Q: What does PBEsol+DMFT give for cubic Pd7Cu (space group Fm-3m)?
A: The largest screened d-shell local moment in the paramagnetic phase is 0.117 Bohr magnetons, the largest instantaneous d-electron local moment is 0.709 Bohr magnetons and the quasiparticle mass enhancement is 1.204.

Q: What does PBEsol+DMFT give for Ru3Co3Ni (space group I4mm) (-4.5% biaxial strain in the (001) plane)?
A: The largest screened d-shell local moment in the paramagnetic phase is 0.441 Bohr magnetons, the largest instantaneous d-electron local moment is 1.574 Bohr magnetons and the quasiparticle mass enhancement is 1.578.

Q: What does PBEsol+DMFT give for palladium at the platinum position (site 3 of 4) in tetragonal Fe2CoPt3 (space group P4/mmm) (16.7% Pd-doped)?
A: The largest screened d-shell local moment in the paramagnetic phase is 2.683 Bohr magnetons and the largest instantaneous d-electron local moment is 2.878 Bohr magnetons.

Q: What does PBEsol+DMFT give for a (010)-oriented orthorhombic Mn2Rh3Si surface (space group Cmmm) (6.3 Å thick film)?
A: The largest screened d-shell local moment in the paramagnetic phase is 4.098 Bohr magnetons and the largest instantaneous d-electron local moment is 4.179 Bohr magnetons.